First-principles data

With DFT-PBEsol, we obtain for monoclinic MnRh₂Pt₆ (space group C2/m) (remark: not the ground state) a magnetic moment per formula unit of 3.63 μB.
Calculations on rhombohedral Bi₂WTe₅ (space group R-3m) with r²SCAN+rVV10 (remark: the magnetic order is undecided) yield a magnetic moment per formula unit of 2.2 μB.
Calculations on hexagonal VMoSe₄ (space group P-6m2) with BEEF-vdW yield a magnetic moment per formula unit of 0.99 μB.
With r²SCAN+rVV10, we obtain for Rb2AgRhCl6 (space group P-3m1) a magnetic moment per formula unit of 0.00 μB.
With DFT-r2SCAN, we obtain for hexagonal YbCuSn (space group P6₃mc) a magnetic moment per formula unit of 0.00 μB.
Calculations on PdGa2O3 (space group R3m) with DFT-r2SCAN (remark: the magnetic order is undecided) yield a magnetic moment per formula unit of 0.00 μB.
With DFT-PBEsol, we obtain for tetragonal Fe₃Co₃Ni (space group I4mm) (remark: another spin order may be lower) a magnetic moment per formula unit of 12.62 μB.
With DFT-r2SCAN, we obtain for orthorhombic Rh₂Sn (space group Pnma) (remark: the magnetic order is undecided) a magnetic moment per formula unit of 0.3 μB.
Calculations on monoclinic Ca₂CdO₃ (space group C2/m) with DFT-r2SCAN yield a magnetic moment per formula unit of 0.00 μB.
Calculations on triclinic Li₃Sn₂Cl₇ (space group P1) with r²SCAN+rVV10 yield a magnetic moment per formula unit of 0.00 μB.
With DFT-r2SCAN, we obtain for orthorhombic Y₃TeO₇ (space group Cmcm) a magnetic moment per formula unit of 0.00 μB.
With LAK, we obtain for tetragonal CuRh₂Zn (space group I-4m2) (remark: another spin order may be lower) a magnetic moment per formula unit of 1.23 μB.
Calculations on rhombohedral As₂TeSe₂ (space group R-3m) with rev-vdW-DF2 yield a magnetic moment per formula unit of 0.00 μB.
Calculations on hexagonal KV₆S₈ (space group P-6) with DFT-r2SCAN yield a magnetic moment per formula unit of 0.00 μB.
With DFT-HSE06, we obtain for monoclinic Rb₂Cu₂Mn₂TeS₃ (space group C2) (remark: not the ground state) a magnetic moment per formula unit of 10.0 μB.
Calculations on Fe6PtNi (space group P4/mmm) with DFT-PBEsol (remark: another spin order may be lower) yield a magnetic moment per formula unit of 16.88 μB.
With r²SCAN+rVV10, we obtain for 3R-molybdenum sulfoselenide (space group R3m) a magnetic moment per formula unit of 0.00 μB.
Calculations on trigonal Te₄S (space group P3₂21) with DFT-r2SCAN yield a magnetic moment per formula unit of 0.00 μB.
With DFT-PBE, we obtain for tetragonal Fe₂CoNi₂ (space group I4mm) (remark: another spin order may be lower) a magnetic moment per formula unit of 5.29 μB.
Calculations on trigonal Co₃Ti₂Si (space group P-3m1) with PBEsol+SOC (remark: another spin order may be lower) yield a magnetic moment per formula unit of 2.60 μB.
Calculations on tetragonal Mn₂Ni₃Sb₄ (space group P4₂/m) with DFT-r2SCAN yield a magnetic moment per formula unit of 0.00 μB.
With PBEsol+SOC, we obtain for tetragonal Gd₄Fe₃CoSi₄ (space group I-42m) (remark: another spin order may be lower) a magnetic moment per formula unit of 28.69 μB.
With r²SCAN+rVV10, we obtain for orthorhombic Na₂CaZn₃As₄ (space group Imm2) a magnetic moment per formula unit of 0.00 μB.
Calculations on monoclinic Cu₂GaFeS₄ (space group C2) with SCAN+rVV10 (remark: other calculations of this phase find no net moment) yield a magnetic moment per formula unit of 4.83 μB.